First-principles data

crystal; space group; system; theory; remark; result; measured
KAl(CN2)2; I4/mcm; -; r²SCAN; -; V/N 16.5 Å³ per atom; -
Ag (silver); Fm-3m; at 4.5 GPa; r²SCAN; doubtful; density of states within about 0.2 eV of the Fermi energy 0.251 states/eV per atom; -
copper iron fluoride Cu3FeF6; P-31m; -; r²SCAN; -; "highest magnetic moment on any atom 3.94 μ_B; Js 0.00 T; energy by which FM order is favored over the best competing order -13.3 meV per magnetic atom"; -
Pd; Fm-3m; +2.25% biaxial strain in the (001) plane, other dimensions held; GGA-PBEsol; -; resistivity ρ at 300 K 10.0 μΩ-cm; unstrained Pd (Fm-3m): resistivity = 10.8 μΩ cm (293 K)
TlAl2AsS2; P-4m2; (100) surface; r2SCAN+rVV10; -; "surface ionization potential (semilocal DFT) 5.27 eV; surface EA (semi-local DFT) 3.79 eV"; -
intermetallic IrCu; P-6m2; -; GGA-PBEsol; -; elastic-constant Debye temperature TD 349.2 K; -
calcium platinum oxide Ca6PtO8; Fm-3m; spin polarization neglected; r2SCAN+rVV10; -; "D_calc 4.49 g/cm³; E_coh per atom 5.62 eV per atom"; -
strontium zinc nitride Sr2ZnN2; I4/mmm; -; GGA-PBEsol; -; calculated bandgap energy 0.77 eV; -